Simulation summary

Q: What does r2SCAN meta-GGA give for LaNiO3 in Imma, orthorhombic (applied [010]–[001] shear of +2.25%)?
A: The lowest zone-center optical phonon frequency (negative if imaginary) is 59.86 cm⁻¹.

Q: What does r2SCAN meta-GGA give for Ca4PdGe3 in Pmm2, orthorhombic?
A: The perceptual lightness L* is 74, the CIELAB a* is -5, the CIE b* is 2 and the colour coordinate C* (CIELAB) is 5.

Task: estimate the r²SCAN+rVV10 result for C7H8N2O2 in P-1, triclinic.
Answer: enthalpy of formation -0.18 eV/atom

Task: estimate the HSE06 hybrid DFT result for Am3O4Br in Cmcm, orthorhombic.
Answer: theoretical direct gap Eg^dir 2.61 eV

Task: estimate the HSE06 hybrid DFT result for TaVGa2 in Amm2 (+1.6% biaxial strain in the (001) plane).
Answer: lowest zone-center optical phonon frequency (negative if imaginary) 50.51 cm⁻¹

Task: estimate the r²SCAN+rVV10 result for Tl2TcBr2F4 in C2/m, monoclinic.
Answer: m*_DOS,h 8.9 m_0, NV (300 K) 6.7e+20 per cm³ and splitting between the top valence band and the next same-spin band 0.00 eV

Q: What does r2SCAN meta-GGA give for Nb2AuSn in P4/mmm, tetragonal?
A: The D(EF) with spin-orbit interaction is 0.43 per eV per atom.

Task: estimate the r²SCAN+rVV10 result for K2BiInS4 in P2/m, monoclinic.
Answer: unsigned quadrupole coupling constant (QCC) of In 37.4 MHz and highest In NQR frequency 6.18 MHz

Task: estimate the DFT (PBEsol) result for BaNiPF in P4/nmm, tetragonal.
Answer: volume 18.1 Å^3/atom

Q: What does r²SCAN+U give for spinel cobalt ferrite (300 K)?
A: The ω at 50% κph accumulation (100 nm grains) is 99 cm⁻¹ and the ω at 90% κph accumulation (100 nm grains) is 249 cm⁻¹.

Q: What does r2SCAN meta-GGA give for La3Ni2B2N3 in I4/mmm, tetragonal?
A: The bulk modulus K is 153 GPa.

Task: estimate the r2SCAN meta-GGA result for Hf7TiO16 in P1, triclinic.
Answer: optical dielectric constant 4.94, ionic dielectric constant 21.1, index of refraction (n) 2.22, optical birefringence 0.062, R (below Eg) 0.144 and αe 35.7 Å³ per formula unit